First-principles data

Compound & Symmetry & Theory & Computed lowest direct band-gap energy E_dir [eV] \\
\hline
Zr₃Hf₂O₁₀ & C2/m & DFT-r2SCAN & 4.117 \\